1. CaSnCl4 (space group C2/m): OFR2 CBM effective mass 0.88 m_e
2. KLi2P (space group Pmmn): TASK CBM effective mass 0.45 m_e
3. ordered LiBa0.5Sr0.5Sb (space group P-3m1): GGA-PBEsol CBM effective mass 0.35 m_e
4. MgGeTe2 (space group R-3m): r²SCAN (remark: doubtful) CBM effective mass 0.20 m_e
5. ScAgS2 (space group I-42d): HSE CBM effective mass 0.85 m_e
6. C6H5N5 (space group P-1): r2SCAN+rVV10 CBM effective mass 4.00 m_e
7. NbCuO3 (space group R-3): LDA CBM effective mass 2.00 m_e
8. NpCdK2S4 (space group P2/m): r2SCAN+rVV10 CBM effective mass 7.20 m_e